formula  space group  system  method  result
orthorhombic ZnAlB<sub>4</sub> (zinc aluminum boride)  Immm, orthorhombic  -  PBEsol+D3  density of states within about 0.2 eV of the Fermi energy 0.132 states/eV per atom
tetragonal Hf<sub>2</sub>VC<sub>3</sub> (hafnium vanadium carbide)  I4/mmm, tetragonal  (110)-oriented surface, 9.0 Å thin film  HSE12s+SOC  density of states within about 0.2 eV of the Fermi energy 0.226 states/eV per atom
trigonal V<sub>3</sub>WAl<sub>2</sub>C<sub>2</sub> (vanadium tungsten aluminum carbide)  P3m1, trigonal  (11-20)-oriented surface, 5.8 Å thin film  HSE  density of states within about 0.2 eV of the Fermi energy 0.416 states/eV per atom
tetragonal LaYS<sub>2</sub> (lanthanum yttrium sulfide)  P4/mmm, tetragonal  -  r2SCAN+rVV10  density of states within about 0.2 eV of the Fermi energy 0.522 states/eV per atom; avg. Fermi velocity v<sub>F</sub> 7.113 10⁵ m/s
Nb2TaRh  P4/mmm  -  rev-vdW-DF2  density of states within about 0.2 eV of the Fermi energy 0.923 states/eV per atom; avg. Fermi velocity v<sub>F</sub> 3.633 10⁵ m/s
tetragonal CoNbGe<sub>2</sub> (cobalt niobium germanide)  P4/nmm, tetragonal  -  DFT-LDA  density of states within about 0.2 eV of the Fermi energy 0.583 states/eV per atom
Zr2Sc4FeAs2  Amm2  -  GGA-PBEsol  density of states within about 0.2 eV of the Fermi energy 1.273 states/eV per atom
trigonal TiCo<sub>2</sub>As<sub>2</sub> (titanium cobalt arsenide)  P-3m1, trigonal  -  DFT-LDA  density of states within about 0.2 eV of the Fermi energy 0.854 states/eV per atom
tetragonal Pd<sub>3</sub>Al<sub>2</sub> intermetallic  I4/mmm, tetragonal  -  vdW-DF-C09  density of states within about 0.2 eV of the Fermi energy 0.315 states/eV per atom
hexagonal Ti<sub>6</sub>AgSn<sub>2</sub> intermetallic  P-62m, hexagonal  -  optB86b-vdW  density of states within about 0.2 eV of the Fermi energy 1.079 states/eV per atom
trigonal SnPtS<sub>3</sub>Te  P3m1, trigonal  -  LAK  density of states within about 0.2 eV of the Fermi energy 0.231 states/eV per atom
RuAl3  P-3m1  -  WC  density of states within about 0.2 eV of the Fermi energy 0.561 states/eV per atom
trigonal TaMo<sub>5</sub> intermetallic  P-3m1, trigonal  -  GGA-PBEsol  density of states within about 0.2 eV of the Fermi energy 0.532 states/eV per atom; VRH shear modulus G 117.6 GPa; Hill-averaged Young's modulus 307.8 GPa; elastic constant C<sub>11</sub> 415.6 GPa; elastic constant C<sub>12</sub> 186.3 GPa; elastic constant C<sub>13</sub> 201.7 GPa
tetragonal NbRu<sub>2</sub>Cu intermetallic  P4/mmm, tetragonal  -  MGGAC  density of states within about 0.2 eV of the Fermi energy 0.889 states/eV per atom; avg. Fermi velocity v<sub>F</sub> 3.548 10⁵ m/s
NbRuCoPt  Pmmm  -  SCAN  density of states within about 0.2 eV of the Fermi energy 0.516 states/eV per atom; avg. Fermi velocity v<sub>F</sub> 4.531 10⁵ m/s
tetragonal BaPtGe<sub>3</sub> (barium platinum germanide)  I4mm, tetragonal  -  GGA-PBEsol  density of states within about 0.2 eV of the Fermi energy 0.347 states/eV per atom